DFT results

When a (231)-oriented HoErOsB₆ surface (space group #55) is calculated with LDA, the surface energy γ is 2.8 J/m^2.

We ran r2SCAN on NdPdAs (space group #194) and found that its unscreened plasma frequency is 2.0 eV, its ⟨v_F²⟩^(1/2) is 0.33 ×10⁶ m/s, its spin-summed Fermi-level DOS is 0.30 per eV per atom, its electron-phonon coupling parameter λ_ep is 0.30, its transport EPC parameter is 0.34 and its phonon energy at which the cumulative transport electron-phonon coupling reaches half its total is 11 meV.

When a (001)-oriented C₄H₄BrCsN₂O₃ surface (space group #14) (H-terminated, with O beneath, from the bulk band edges) is calculated with r²SCAN+rVV10, the E_vac − E_CBM is 2.3 eV.

When ScTa₂Mn₉ (space group #166) is calculated with r2SCAN, the net spin moment is 0.0 μB/atom.

We ran PBEsol on Br substituting for Cl in Ba3Tb2O5Cl2 (space group I4/mmm) (1 in 4) (remark: doubtful: the run may have ended in a false, metastable or unconverged electronic or spin state) and found that its theoretical largest eigenvalue gap in the neighborhood of the Fermi level is 2.441 eV and its theoretical gap between the highest occupied and lowest unoccupied levels is 0.000 eV.

When Cs₂InI₅ (space group #107) is calculated with r²SCAN+rVV10, the abs(C_Q) for In is 71.9 MHz and the position of the highest-frequency peak in the indium NQR spectrum is 12.0 MHz.

When a (0001)-oriented NiCu₂ surface (space group #164) (slab thickness = 18.4 Å) is calculated with MS-B86bl, the DOS near E_F (about ±0.2 eV) is 0.597 states/eV per atom.

We ran r2SCAN on Sr2Pd6Sb (space group C2/m) and found that its average interband ε₂ between 800 and 2500 nm is 31.

When Bi3SbSe6 (space group P21/m) is calculated with r2SCAN, the bandgap (r2SCAN, SOC not included) is 0.92 eV.

We ran r2SCAN on BaCm(CO₃)₂F (space group #166) and found that its average Ba Bader charge is 1.72 e, its average Bader charge of Cm is 2.27 e, its average C Bader charge is 2.37 e, its average O Bader charge is -1.32 e and its average F Bader charge is -0.82 e.

We ran r2SCAN on Hf2PdSi2 (space group C2/m) and found that its single-crystal elastic constant C46 is 6.6 GPa.

We ran r²SCAN+rVV10 on Tm(OH)₂Br (space group #11) and found that its m_h* (5° from a) is 0.88 m₀, its hole effective mass along b is 3.0 m₀ and its hole effective mass at 5° from the normal to the ab plane is 6.4 m₀.